Calculated properties

| crystal | space group | system | functional | result |
|---|---|---|---|---|
| ordered BiSbS1.5Te1.5 | C2/m | nanosheet, 1 layer | PBE+D3(BJ) | energy of cleavage 0.37 J/m^2 |
| Ti3NiB2 | Pmmm | - | PBE | volume 11.7 Å³/atom |
| Tl2Mn2O7 | Fd-3m | - | r2SCAN+U | mass density 8.58 g/cm³; decomposition energy (negative if stable) -29 meV per atom |
| rock-salt YN(110) | - | 10.4 Å film | PBE | γ_surf 2.09 J/m^2 |
| La5Pb3I | P63/mcm | - | PBE | largest atom-resolved magnetic moment 0.28 μB; saturation magnetization 0.07 T; absolute spin polarisation at the Fermi level 44 %; energy gain of the FM state over the most stable alternative spin configuration 9 meV per magnetic atom |
| BN | P-6m2 | nanosheet, 3 layers | LDA | energy of cleavage 0.16 J/m^2 |
| SiBrCl2 | C2/m | - | r2SCAN+D4 | magnetic moment 0.00 μB per atom |
| zircon-type LuAsO4 | - | - | r2SCAN | average electron effective mass 0.42 m₀ |